DFT results

[r²SCAN+U] LiCaWF8 (space group I-4): mean spins with what they induce (W) = 1 μB
[r2SCAN] orthorhombic MgMnHfS4 (space group Imma): mean spins with what they induce (Mn) = 5 μB
[r²SCAN+U] orthorhombic MnO2 (space group Pbcn): mean spins with what they induce (Mn) = 3 μB
[r²SCAN+U] monoclinic FeMoO4 (space group P2/c): mean spins with what they induce (Fe) = 4 μB